{"formula": "Ruddlesden–Popper Sr3V2O7", "sg": "I4/mmm", "xc": "r2SCAN+U", "remark": "not an altermagnet", "degree of spin polarisation of a current flowing in the best direction [%]": 0.00, "largest altermagnetic band splitting [eV]": 0.00, "avg. altermagnetic splitting ΔE_avg [eV]": 0.000}